{"compound": "SnGe₂Se₃", "space_group": "P2₁/m, #11", "method": "r2SCAN+rVV10", "tin 5s occupation number per atom": 1.8, "DOS-weighted average of E − E_VBM over occupied Sn 5s states [eV]": -6.00, "tin 5p occupation number per atom": 1.8, "germanium 4s occupation number per atom": 1.8, "DOS-weighted average of E − E_VBM over occupied Ge 4s states [eV]": -7.18, "germanium 4p occupation number per atom": 2.0}
{"compound": "TaMo₇", "space_group": "Immm, #71", "method": "PET-MAD-S 1.6 (machine-learned potential)", "formation enthalpy [eV atom⁻¹]": -0.06}
{"compound": "Mn₃B₇O₁₃F boracite", "method": "r2SCAN+U", "manganese 3d occupation number per atom": 5.2, "DOS-weighted average of E − E_VBM over occupied Mn 3d states [eV]": -2.31, "boron 2p occupation number per atom": 1.1, "DOS-weighted average of E − E_VBM over occupied B 2p states [eV]": -6.62, "oxygen 2p occupation number per atom": 5.0, "DOS-weighted average of E − E_VBM over occupied O 2p states [eV]": -4.39}
{"compound": "PrTeCl", "space_group": "P4/nmm, #129", "system": "negative charge carriers (e⁻)", "method": "r2SCAN + spin-orbit coupling", "remark": "The undoped crystal's own electrons and holes change the coefficient by 10 μV/K or more up to 10¹⁸ per cm³ at 600 K and up to 10¹⁹ at 900 K, and the second set's often at heavier doping and lower temperature too. Those values hang on the gap, and on giving electrons and holes the same relaxation time. r2SCAN usually makes a gap too narrow. In the DFT code and without spin-orbit coupling, HSE06 gives these bands a gap of 1.01 eV", "maximum PF/τ at 300 K [×10¹⁰ W/(m K² s)]": 3.0, "maximum PF/τ at 600 K [×10¹⁰ W/(m K² s)]": 8.2, "maximum PF/τ at 900 K [×10¹⁰ W/(m K² s)]": 15}